{"formula": "AlAs", "case": "holes", "xc": "r²SCAN + SOC", "absolute Seebeck coefficient S(T = 600 K) at doping level N = 1e+18 cm⁻³ [uV/K]": 616, "absolute Seebeck coefficient S(T = 600 K) at doping level N = 1e+19 cm⁻³ [uV/K]": 419, "absolute Seebeck coefficient S(T = 600 K) at doping level N = 1e+20 cm⁻³ [uV/K]": 234, "absolute Seebeck coefficient S(T = 600 K) at doping level N = 1e+21 cm⁻³ [uV/K]": 99}
{"formula": "GaZn2AgSe4", "sg": "I-42m", "case": "electron carriers", "xc": "r²SCAN + SOC", "absolute Seebeck coefficient S(T = 600 K) at doping level N = 1e+18 cm⁻³ [uV/K]": -311, "absolute Seebeck coefficient S(T = 600 K) at doping level N = 1e+19 cm⁻³ [uV/K]": -137, "absolute Seebeck coefficient S(T = 600 K) at doping level N = 1e+20 cm⁻³ [uV/K]": -43}
{"formula": "LuOBr", "sg": "P4/nmm", "case": "holes", "xc": "HSE06 + SOC", "absolute Seebeck coefficient S(T = 600 K) at doping level N = 1e+18 cm⁻³ [uV/K]": 680, "absolute Seebeck coefficient S(T = 600 K) at doping level N = 1e+19 cm⁻³ [uV/K]": 483, "absolute Seebeck coefficient S(T = 600 K) at doping level N = 1e+20 cm⁻³ [uV/K]": 291, "absolute Seebeck coefficient S(T = 600 K) at doping level N = 1e+21 cm⁻³ [uV/K]": 126}
{"formula": "Pt4Ti2HfSb4", "sg": "I-42m", "case": "electron carriers", "xc": "r²SCAN + SOC", "remark": "The undoped crystal's own electrons and holes change the coefficient by 10 μV/K or more up to 10¹⁹ per cm³ at 900 K, and the second set's often at heavier doping and lower temperature too. Those values hang on the gap, and on giving electrons and holes the same relaxation time. HSE06 gives these bands a gap of 1.36 eV", "absolute Seebeck coefficient S(T = 600 K) at doping level N = 1e+18 cm⁻³ [uV/K]": -661, "absolute Seebeck coefficient S(T = 600 K) at doping level N = 1e+19 cm⁻³ [uV/K]": -465, "absolute Seebeck coefficient S(T = 600 K) at doping level N = 1e+20 cm⁻³ [uV/K]": -276, "absolute Seebeck coefficient S(T = 600 K) at doping level N = 1e+21 cm⁻³ [uV/K]": -124}
{"formula": "InSb3S6", "sg": "P21/m", "case": "electron carriers", "xc": "HSE06 + SOC", "absolute Seebeck coefficient S(T = 600 K) at doping level N = 1e+18 cm⁻³ [uV/K]": -590, "absolute Seebeck coefficient S(T = 600 K) at doping level N = 1e+19 cm⁻³ [uV/K]": -391, "absolute Seebeck coefficient S(T = 600 K) at doping level N = 1e+20 cm⁻³ [uV/K]": -191, "absolute Seebeck coefficient S(T = 600 K) at doping level N = 1e+21 cm⁻³ [uV/K]": -69}
{"formula": "γ-TaON", "case": "holes", "xc": "HSE06 + SOC", "absolute Seebeck coefficient S(T = 600 K) at doping level N = 1e+18 cm⁻³ [uV/K]": 773, "absolute Seebeck coefficient S(T = 600 K) at doping level N = 1e+19 cm⁻³ [uV/K]": 575, "absolute Seebeck coefficient S(T = 600 K) at doping level N = 1e+20 cm⁻³ [uV/K]": 376, "absolute Seebeck coefficient S(T = 600 K) at doping level N = 1e+21 cm⁻³ [uV/K]": 178}
{"formula": "In8PtO8", "sg": "Fm-3m", "case": "holes", "xc": "HSE06 + SOC", "absolute Seebeck coefficient S(T = 600 K) at doping level N = 1e+18 cm⁻³ [uV/K]": 798, "absolute Seebeck coefficient S(T = 600 K) at doping level N = 1e+19 cm⁻³ [uV/K]": 600, "absolute Seebeck coefficient S(T = 600 K) at doping level N = 1e+20 cm⁻³ [uV/K]": 401, "absolute Seebeck coefficient S(T = 600 K) at doping level N = 1e+21 cm⁻³ [uV/K]": 198}
{"formula": "α-PbO", "sg": "P4/nmm", "case": "holes", "xc": "r²SCAN + SOC", "absolute Seebeck coefficient S(T = 600 K) at doping level N = 1e+18 cm⁻³ [uV/K]": 693, "absolute Seebeck coefficient S(T = 600 K) at doping level N = 1e+19 cm⁻³ [uV/K]": 495, "absolute Seebeck coefficient S(T = 600 K) at doping level N = 1e+20 cm⁻³ [uV/K]": 296, "absolute Seebeck coefficient S(T = 600 K) at doping level N = 1e+21 cm⁻³ [uV/K]": 104}
{"formula": "GaF3", "sg": "Cmcm", "case": "holes", "xc": "r²SCAN + SOC", "remark": "The holes are so heavy that they may hop rather than move in bands, which the calculation assumes", "absolute Seebeck coefficient S(T = 600 K) at doping level N = 1e+18 cm⁻³ [uV/K]": 841, "absolute Seebeck coefficient S(T = 600 K) at doping level N = 1e+19 cm⁻³ [uV/K]": 643, "absolute Seebeck coefficient S(T = 600 K) at doping level N = 1e+20 cm⁻³ [uV/K]": 444, "absolute Seebeck coefficient S(T = 600 K) at doping level N = 1e+21 cm⁻³ [uV/K]": 249}
{"formula": "YIr4B4", "sg": "P42/n", "case": "electrons", "xc": "r²SCAN + SOC", "remark": "The undoped crystal's own electrons and holes change the coefficient by 10 μV/K or more up to 10²¹ per cm³ at 300 K, up to 10²¹ at 600 K and up to 10²¹ at 900 K, and the second set's often at heavier doping and lower temperature too. Those values, of which some even have their sign reversed, hang on the overlap, and on giving electrons and holes the same relaxation time. r2SCAN can close a real gap. HSE06 gives these bands no gap", "absolute Seebeck coefficient S(T = 600 K) at doping level N = 1e+18 cm⁻³ [uV/K]": 10, "absolute Seebeck coefficient S(T = 600 K) at doping level N = 1e+19 cm⁻³ [uV/K]": 10, "absolute Seebeck coefficient S(T = 600 K) at doping level N = 1e+20 cm⁻³ [uV/K]": 10, "absolute Seebeck coefficient S(T = 600 K) at doping level N = 1e+21 cm⁻³ [uV/K]": 11}
{"formula": "SrTeO3·H2O", "sg": "P21/c", "case": "electron carriers", "xc": "r²SCAN + SOC", "absolute Seebeck coefficient S(T = 600 K) at doping level N = 1e+18 cm⁻³ [uV/K]": -686, "absolute Seebeck coefficient S(T = 600 K) at doping level N = 1e+19 cm⁻³ [uV/K]": -488, "absolute Seebeck coefficient S(T = 600 K) at doping level N = 1e+20 cm⁻³ [uV/K]": -294, "absolute Seebeck coefficient S(T = 600 K) at doping level N = 1e+21 cm⁻³ [uV/K]": -118}
{"formula": "W2CuLaO8", "sg": "P-1", "case": "holes", "xc": "r²SCAN + SOC", "remark": "The undoped crystal's own electrons and holes change the coefficient by 10 μV/K or more up to 10¹⁸ per cm³ at 900 K, and the second set's often at heavier doping and lower temperature too. Those values hang on the gap, and on giving electrons and holes the same relaxation time. r2SCAN usually makes a gap too narrow. HSE06 gives these bands a gap of 2.64 eV", "absolute Seebeck coefficient S(T = 600 K) at doping level N = 1e+18 cm⁻³ [uV/K]": 754, "absolute Seebeck coefficient S(T = 600 K) at doping level N = 1e+19 cm⁻³ [uV/K]": 556, "absolute Seebeck coefficient S(T = 600 K) at doping level N = 1e+20 cm⁻³ [uV/K]": 358, "absolute Seebeck coefficient S(T = 600 K) at doping level N = 1e+21 cm⁻³ [uV/K]": 160}
{"formula": "ScCuCaTe2Se", "sg": "Cmcm", "case": "holes", "xc": "r²SCAN + SOC", "remark": "The undoped crystal's own electrons and holes change the coefficient by 10 μV/K or more up to 10¹⁸ per cm³ at 600 K and up to 10¹⁹ at 900 K, and the second set's often at heavier doping and lower temperature too. Those values hang on the gap, and on giving electrons and holes the same relaxation time. r2SCAN usually makes a gap too narrow. HSE06 gives these bands a gap of 0.84 eV", "absolute Seebeck coefficient S(T = 600 K) at doping level N = 1e+18 cm⁻³ [uV/K]": 340, "absolute Seebeck coefficient S(T = 600 K) at doping level N = 1e+19 cm⁻³ [uV/K]": 315, "absolute Seebeck coefficient S(T = 600 K) at doping level N = 1e+20 cm⁻³ [uV/K]": 160, "absolute Seebeck coefficient S(T = 600 K) at doping level N = 1e+21 cm⁻³ [uV/K]": 57}
{"formula": "NbTaSnO6", "sg": "Cm", "case": "holes", "xc": "HSE06 + SOC", "absolute Seebeck coefficient S(T = 600 K) at doping level N = 1e+18 cm⁻³ [uV/K]": 754, "absolute Seebeck coefficient S(T = 600 K) at doping level N = 1e+19 cm⁻³ [uV/K]": 556, "absolute Seebeck coefficient S(T = 600 K) at doping level N = 1e+20 cm⁻³ [uV/K]": 358, "absolute Seebeck coefficient S(T = 600 K) at doping level N = 1e+21 cm⁻³ [uV/K]": 164}
{"formula": "CdAg2SiTe3S", "sg": "Cm", "case": "holes", "xc": "HSE06 + SOC", "absolute Seebeck coefficient S(T = 600 K) at doping level N = 1e+18 cm⁻³ [uV/K]": 598, "absolute Seebeck coefficient S(T = 600 K) at doping level N = 1e+19 cm⁻³ [uV/K]": 401, "absolute Seebeck coefficient S(T = 600 K) at doping level N = 1e+20 cm⁻³ [uV/K]": 220, "absolute Seebeck coefficient S(T = 600 K) at doping level N = 1e+21 cm⁻³ [uV/K]": 88}
{"formula": "Ruddlesden–Popper Ti3Ag2La2O10", "case": "electron carriers", "xc": "r²SCAN + SOC", "absolute Seebeck coefficient S(T = 600 K) at doping level N = 1e+18 cm⁻³ [uV/K]": -532, "absolute Seebeck coefficient S(T = 600 K) at doping level N = 1e+19 cm⁻³ [uV/K]": -334, "absolute Seebeck coefficient S(T = 600 K) at doping level N = 1e+20 cm⁻³ [uV/K]": -141, "absolute Seebeck coefficient S(T = 600 K) at doping level N = 1e+21 cm⁻³ [uV/K]": -71}
{"formula": "ZrCuAgTe3", "sg": "C2/m", "case": "electron carriers", "xc": "HSE06 + SOC", "absolute Seebeck coefficient S(T = 600 K) at doping level N = 1e+18 cm⁻³ [uV/K]": -426, "absolute Seebeck coefficient S(T = 600 K) at doping level N = 1e+19 cm⁻³ [uV/K]": -428, "absolute Seebeck coefficient S(T = 600 K) at doping level N = 1e+20 cm⁻³ [uV/K]": -231, "absolute Seebeck coefficient S(T = 600 K) at doping level N = 1e+21 cm⁻³ [uV/K]": -56}
{"formula": "GaInN2", "sg": "I-42d", "case": "electron carriers", "xc": "HSE06 + SOC", "absolute Seebeck coefficient S(T = 600 K) at doping level N = 1e+18 cm⁻³ [uV/K]": -323, "absolute Seebeck coefficient S(T = 600 K) at doping level N = 1e+19 cm⁻³ [uV/K]": -146, "absolute Seebeck coefficient S(T = 600 K) at doping level N = 1e+20 cm⁻³ [uV/K]": -45}
{"formula": "Ba3Rh(CN)3", "sg": "P63/m", "case": "electrons", "xc": "HSE06 + SOC", "absolute Seebeck coefficient S(T = 600 K) at doping level N = 1e+18 cm⁻³ [uV/K]": -552, "absolute Seebeck coefficient S(T = 600 K) at doping level N = 1e+19 cm⁻³ [uV/K]": -355, "absolute Seebeck coefficient S(T = 600 K) at doping level N = 1e+20 cm⁻³ [uV/K]": -170, "absolute Seebeck coefficient S(T = 600 K) at doping level N = 1e+21 cm⁻³ [uV/K]": -45}
{"formula": "In2SrBa2As4", "sg": "C2/m", "case": "holes", "xc": "HSE06 + SOC", "absolute Seebeck coefficient S(T = 600 K) at doping level N = 1e+18 cm⁻³ [uV/K]": 580, "absolute Seebeck coefficient S(T = 600 K) at doping level N = 1e+19 cm⁻³ [uV/K]": 390, "absolute Seebeck coefficient S(T = 600 K) at doping level N = 1e+20 cm⁻³ [uV/K]": 201, "absolute Seebeck coefficient S(T = 600 K) at doping level N = 1e+21 cm⁻³ [uV/K]": 72}
{"formula": "LaAgO2", "sg": "R-3m", "case": "holes", "xc": "r²SCAN + SOC", "absolute Seebeck coefficient S(T = 600 K) at doping level N = 1e+18 cm⁻³ [uV/K]": 859, "absolute Seebeck coefficient S(T = 600 K) at doping level N = 1e+19 cm⁻³ [uV/K]": 661, "absolute Seebeck coefficient S(T = 600 K) at doping level N = 1e+20 cm⁻³ [uV/K]": 464, "absolute Seebeck coefficient S(T = 600 K) at doping level N = 1e+21 cm⁻³ [uV/K]": 270}
{"formula": "orthorhombic Ga2Se3", "sg": "Imm2", "case": "electrons", "xc": "r²SCAN + SOC", "absolute Seebeck coefficient S(T = 600 K) at doping level N = 1e+18 cm⁻³ [uV/K]": -371, "absolute Seebeck coefficient S(T = 600 K) at doping level N = 1e+19 cm⁻³ [uV/K]": -192, "absolute Seebeck coefficient S(T = 600 K) at doping level N = 1e+20 cm⁻³ [uV/K]": -116}
{"formula": "MoW3Te6Se2", "sg": "P3m1", "case": "holes", "xc": "HSE06 + SOC", "absolute Seebeck coefficient S(T = 600 K) at doping level N = 1e+19 cm⁻³ [uV/K]": 260, "absolute Seebeck coefficient S(T = 600 K) at doping level N = 1e+20 cm⁻³ [uV/K]": 123, "absolute Seebeck coefficient S(T = 600 K) at doping level N = 1e+21 cm⁻³ [uV/K]": 48}
{"formula": "AgY2P2O", "sg": "C2/m", "case": "electron carriers", "xc": "r²SCAN + SOC", "remark": "The undoped crystal's own electrons and holes change the coefficient by 10 μV/K or more up to 10¹⁹ per cm³ at 300 K, up to 10²⁰ at 600 K and up to 10²⁰ at 900 K, and the second set's often at heavier doping and lower temperature too. Those values hang on the gap, and on giving electrons and holes the same relaxation time. r2SCAN usually makes a gap too narrow. HSE06 gives these bands a gap of 0.35 eV", "absolute Seebeck coefficient S(T = 600 K) at doping level N = 1e+18 cm⁻³ [uV/K]": -14, "absolute Seebeck coefficient S(T = 600 K) at doping level N = 1e+19 cm⁻³ [uV/K]": -66, "absolute Seebeck coefficient S(T = 600 K) at doping level N = 1e+20 cm⁻³ [uV/K]": -136, "absolute Seebeck coefficient S(T = 600 K) at doping level N = 1e+21 cm⁻³ [uV/K]": -32}
{"formula": "W2CuYBa4O12", "sg": "P4/mmm", "case": "electron carriers", "xc": "HSE06 + SOC", "absolute Seebeck coefficient S(T = 600 K) at doping level N = 1e+18 cm⁻³ [uV/K]": -579, "absolute Seebeck coefficient S(T = 600 K) at doping level N = 1e+19 cm⁻³ [uV/K]": -381, "absolute Seebeck coefficient S(T = 600 K) at doping level N = 1e+20 cm⁻³ [uV/K]": -184, "absolute Seebeck coefficient S(T = 600 K) at doping level N = 1e+21 cm⁻³ [uV/K]": -36}
{"formula": "ZnCu2GeSe2S2", "sg": "Fmm2", "case": "holes", "xc": "r²SCAN + SOC", "remark": "The undoped crystal's own electrons and holes change the coefficient by 10 μV/K or more up to 10¹⁸ per cm³ at 600 K and up to 10¹⁹ at 900 K, and the second set's often at heavier doping and lower temperature too. Those values, of which some even have their sign reversed, hang on the gap, and on giving electrons and holes the same relaxation time. r2SCAN usually makes a gap too narrow. HSE06 gives these bands a gap of 1.13 eV", "absolute Seebeck coefficient S(T = 600 K) at doping level N = 1e+18 cm⁻³ [uV/K]": 200, "absolute Seebeck coefficient S(T = 600 K) at doping level N = 1e+19 cm⁻³ [uV/K]": 419, "absolute Seebeck coefficient S(T = 600 K) at doping level N = 1e+20 cm⁻³ [uV/K]": 249, "absolute Seebeck coefficient S(T = 600 K) at doping level N = 1e+21 cm⁻³ [uV/K]": 128}
{"formula": "InB3O6", "sg": "C2", "case": "electron carriers", "xc": "HSE06 + SOC", "absolute Seebeck coefficient S(T = 600 K) at doping level N = 1e+18 cm⁻³ [uV/K]": -520, "absolute Seebeck coefficient S(T = 600 K) at doping level N = 1e+19 cm⁻³ [uV/K]": -324, "absolute Seebeck coefficient S(T = 600 K) at doping level N = 1e+20 cm⁻³ [uV/K]": -145}
{"formula": "ZnCaGe", "sg": "P63/mmc", "case": "electron carriers", "xc": "HSE06 + SOC", "absolute Seebeck coefficient S(T = 600 K) at doping level N = 1e+18 cm⁻³ [uV/K]": -33, "absolute Seebeck coefficient S(T = 600 K) at doping level N = 1e+19 cm⁻³ [uV/K]": -39, "absolute Seebeck coefficient S(T = 600 K) at doping level N = 1e+20 cm⁻³ [uV/K]": -83, "absolute Seebeck coefficient S(T = 600 K) at doping level N = 1e+21 cm⁻³ [uV/K]": -123}
{"formula": "Ga4HgP4Se", "sg": "R3m", "case": "electron carriers", "xc": "r²SCAN + SOC", "absolute Seebeck coefficient S(T = 600 K) at doping level N = 1e+18 cm⁻³ [uV/K]": -444, "absolute Seebeck coefficient S(T = 600 K) at doping level N = 1e+19 cm⁻³ [uV/K]": -286, "absolute Seebeck coefficient S(T = 600 K) at doping level N = 1e+20 cm⁻³ [uV/K]": -187, "absolute Seebeck coefficient S(T = 600 K) at doping level N = 1e+21 cm⁻³ [uV/K]": -84}
{"formula": "AlGeP", "sg": "P3m1", "case": "holes", "xc": "HSE06 + SOC", "absolute Seebeck coefficient S(T = 600 K) at doping level N = 1e+18 cm⁻³ [uV/K]": 504, "absolute Seebeck coefficient S(T = 600 K) at doping level N = 1e+19 cm⁻³ [uV/K]": 310, "absolute Seebeck coefficient S(T = 600 K) at doping level N = 1e+20 cm⁻³ [uV/K]": 146, "absolute Seebeck coefficient S(T = 600 K) at doping level N = 1e+21 cm⁻³ [uV/K]": 41}
{"formula": "ZnHg2Te3", "sg": "Cc", "case": "holes", "xc": "HSE06 + SOC", "absolute Seebeck coefficient S(T = 600 K) at doping level N = 1e+18 cm⁻³ [uV/K]": 402, "absolute Seebeck coefficient S(T = 600 K) at doping level N = 1e+19 cm⁻³ [uV/K]": 330, "absolute Seebeck coefficient S(T = 600 K) at doping level N = 1e+20 cm⁻³ [uV/K]": 154, "absolute Seebeck coefficient S(T = 600 K) at doping level N = 1e+21 cm⁻³ [uV/K]": 53}
{"formula": "GeAsSe", "sg": "Pnna", "case": "electron carriers", "xc": "r²SCAN + SOC", "absolute Seebeck coefficient S(T = 600 K) at doping level N = 1e+18 cm⁻³ [uV/K]": -648, "absolute Seebeck coefficient S(T = 600 K) at doping level N = 1e+19 cm⁻³ [uV/K]": -450, "absolute Seebeck coefficient S(T = 600 K) at doping level N = 1e+20 cm⁻³ [uV/K]": -260, "absolute Seebeck coefficient S(T = 600 K) at doping level N = 1e+21 cm⁻³ [uV/K]": -95}